First-principles data

TaBr₄F₆ (P2₁/c, no. 14) / r2SCAN+rVV10 / absolute difference between majority- and minority-spin VBM energies: 0.01 eV / opposite-spin conduction band edge above the CBM: 2.04 eV
CoCrSbO₆ (P4₂nm, no. 102) / r2SCAN+U / ΔEf: -1.64 eV atom⁻¹
Zr₂Ga on top of O-terminated diamond (001) / r2SCAN with HSE06 band edges (remark: this method failed its lab check) / φBn: 2.96 eV / φBp: 2.34 eV
CdThMo3O12 (P63/m) / DFT (r2SCAN) / n-type DOS effective mass: 9.8 m0 / electron effective density of states (Nc) at 300 K: 7.7e+20 cm^-3 / energy difference between the first and second conduction bands: 0.00 eV / hole mass: 15 m0 / hole density-of-states effective mass: 16 m0 / hole effective density of states (Nv) at 300 K: 1.7e+21 cm^-3
intermetallic Mg₃Ir₂Ag (P4/mmm, no. 123) / DFT (PBEsol) / elastic stiffness coefficient c33: 164.4 GPa / elastic stiffness coefficient c44: 74.03 GPa / VRH Poisson's ratio: 0.299 / longitudinal sound speed in the polycrystalline material: 4.351 km s⁻¹ / aggregate shear-wave velocity VS: 2.329 km s⁻¹ / elastic Debye temperature θD: 310.5 K
CaGaGe₃ (calcium gallium germanide) (P2₁/m, no. 11) / DFT (r2SCAN) / real part ε1 of the complex permittivity for 633 nm light: 13 / imaginary part of the dielectric function at 633 nm: 19
Hf7Ni3 (P63mc) / DFT (r2SCAN) / width of the hyperbolic energy window: 0.00 eV / C*ab: 4 / color coordinate L*: 79 / a* (CIE 1976 L*a*b*): 2 / b*: 3 / minimum plasma frequency over polarization directions: 1.58 eV
Ba₃Ge₆O₁₂N₂ (P3̄, no. 147), electrons as charge carriers / r2SCAN + SOC / (PF/τ)_max (300 K): 2.6 ×10¹⁰ W/(m K² s) / (PF/τ)_max (600 K): 7.3 ×10¹⁰ W/(m K² s) / (PF/τ)_max (900 K): 13 ×10¹⁰ W/(m K² s)